Computed values

At the r²SCAN level, Sr2Cu2TeO6Br2 (space group P21/c) (at 600 K) shows a median free path (heat carriers) of 2.3 nm, a median speed (heat carriers) of 2.0 km/s and a median lifetime (heat carriers) of 1.4 ps. At the SevenNet-l3i5 (machine-learned potential) level, IrCo5Al6 (space group #65) shows a formation energy of -0.7 eV/atom. According to r²SCAN+rVV10 shifted to the HSE06 gap, BaTlBi (space group P3m1) has a refractive index at long wavelengths of 4.43, an electronic permittivity of 19.6, a refractive index at 589 nm of 3.98, a birefringence at long wavelengths of 0.840, a birefringence at 589 nm of 0.264 and an onset of direct absorption at 1 per μm of 1.04 eV. According to r²SCAN+U, GaCrTeO6 (space group #102) has a Curie Weiss temperature of -12 K. According to r²SCANh, Ge2Sn3ZnO6 (space group #99) has a theoretical smallest direct gap of 1.739 eV. At the GGA-PBEsol level, Nb4TiC4 (space group #87) shows a volume of 12 Å³/atom. At the r²SCAN level, La3YCo2 (space group C2/m) shows a plasma frequency of 2.39 eV, a rms Fermi velocity of 2.57 ×10⁵ m/s, a resistivity times mean free path of 24.2 ×10⁻¹⁶ Ω m², a lowest plasma frequency of 2.02 eV, a highest plasma frequency of 2.62 eV and a resistivity times mean free path along best axis of 20.9 ×10⁻¹⁶ Ω m². At the HSE06 + SOC level, holes in ordered In0.5Al0.5O (space group #166) shows a Seebeck coefficient at 900 K (doping 1e+18 per cm³) of 112 μV/K, a Seebeck coefficient at 900 K (doping 1e+19 per cm³) of 187 μV/K and a Seebeck coefficient at 900 K (doping 1e+20 per cm³) of 92 μV/K.